Computed values

r2SCAN gives the (010) surface of Sr2YOsO6 (space group P21/c) (ending in O over O and Sr, from the bulk band edges) a surface EA of 3.74 eV.
HSE06 predicts that the (110) surface of CaTaO2N (space group Pmc21) (ending in O over Ta, O and Ca2ON, from the bulk band edges) has a surface EA of 3.19 eV.
r2SCAN gives the (001) surface of Ca2Sn3O8 (space group C2/m) (ending in Ca over 2 O, from the bulk band edges) a surface EA of 2.65 eV.
HSE06 predicts that a (100) slab of Au1 Cl1 Fr1 I2 (space group #139) (slab thickness = 4.1 Å) has a surface EA of 4.69 eV.
r2SCAN gives a (10$\bar{1}$) slab of Ba3 F3 N1 (space group #11) (outermost layer F, subsurface F and Ba, from the bulk band edges) a surface EA of 1.12 eV.
r2SCAN+rVV10 predicts that a (10$\bar{1}$) slab of C$_{10}$H$_{12}$FeN$_{6}$O$_{2}$PdS$_{4}$ (space group #2) (outermost layer N (out of CHN), subsurface half a layer of H, half a layer of C, H, C, H (out of CHN), HS and O, from the bulk band edges) has a surface EA of 4.55 eV.
r2SCAN+rVV10 gives a (001) slab of Cu2 Ga2 Se1 Te3 (space group #5) (outermost layer Te, subsurface Ga, from the bulk band edges) a surface EA of 4.21 eV.
r2SCAN gives the (001) surface of WSiO5 (space group C2/c) (ending in half a plane of SiO over O, from the bulk band edges) a surface EA of 6.12 eV.
r2SCAN gives a (001) slab of Ga7 In1 N8 (space group #8) (outermost layer Ga$_{2}$N$_{2}$, subsurface N, from the bulk band edges) a surface EA of 3.80 eV.
r2SCAN predicts that a (101) slab of copper(II) chromite (space group #141) (outermost layer Cr, subsurface Cu, from the bulk band edges) has a surface EA of 2.38 eV.
r2SCAN predicts that a (110) slab of Ag2 Be1 Ge1 S4 (space group #82) (outermost layer half a layer of AgBe, subsurface S, from the bulk band edges) has a surface EA of 4.01 eV.
r2SCAN predicts that a (0001) slab of Ba3 O9 Sc4 (space group #166) (outermost layer Sc, subsurface 3 O, from the bulk band edges) has a surface EA of -1.68 eV.
r2SCAN gives a (11$\bar{2}$0) slab of Al1 H6 La1 (space group #166) (outermost layer 2 H, subsurface LaAlH$_{2}$, from the bulk band edges) a surface EA of 3.07 eV.
HSE06 gives a (11$\bar{2}$0) slab of 2H delafossite silver indium oxide (outermost layer AgInO$_{2}$, subsurface AgInO$_{2}$, from the bulk band edges) a surface EA of 4.13 eV.
HSE06 gives the (001) surface of Be2Sn2AsP3 (space group C2) (ending in half a plane of As over Sn, from the bulk band edges) a surface EA of 3.55 eV.
r2SCAN predicts that the (101) surface of MgP2 (space group P43212) (ending in Mg (out of MgP) over P (out of MgP) and P, from the bulk band edges) has a surface EA of 3.48 eV.